Calculated properties

a-Ge32Sb26Te28Se14 / r²SCAN with HSE06's shift (remark: a learned potential made the glass) / refractive index at 1550 nm 4.697
amorphous Sb47S37Te16 / r²SCAN with HSE06's shift (remark: a learned potential made the glass) / refractive index at 1550 nm 3.666
a-Ge37Sb19Se44 / r²SCAN with HSE06's shift (remark: a learned potential made the glass) / refractive index at 1550 nm 3.907
a-As26Te50Se24 / r²SCAN with HSE06's shift (remark: a learned potential made the glass) / refractive index at 1550 nm 3.972